1. GaAlBP3 [P3m1], at 4 GPa: HSE06 theoretical bandgap 1.56 eV
2. AgAuF3 [P21/c]: r2SCAN + spin-orbit coupling SOC-induced valence-band spin splitting 0.00 meV, valence-band linear Rashba/Dresselhaus spin-splitting coefficient 0.00 eV Å, conduction-band spin splitting 0.00 meV, CB spin-splitting coefficient α 0.00 eV Å
3. Ag2Zn3F8 [C2/m], aluminum replacing zinc (AlZn), 2a site (0, 0, 0), most favorable growth conditions for the defect: r2SCAN with HSE06 band edges defect formation enthalpy with the Fermi energy at midgap 0.64 eV
4. Sr2AuZn4Si3 [P-4m2]: r2SCAN N(EF) 0.27 per eV per atom